With r2SCAN+rVV10, we obtain for K₂CeBr₆ (space group P3̄1m) a volume of the unit cell (9 atoms) of 341.6 Å³. Calculations on BaCu9Al4 (space group I4/mcm) with DFT (r2SCAN) yield a conventional cell volume of 834.4 Å³ and a number of formula units Z of 4. Calculations on TlBa₂PaO₆ (space group R3̄) with DFT (r2SCAN) yield a cell volume (hexagonal axes) of 499.5 Å³ and a number of atoms in the cell of 30. With r2SCAN+rVV10, we obtain for TaCo₃ (space group I4/mmm) a conventional cell volume (Z = 2) of 95.92 Å³.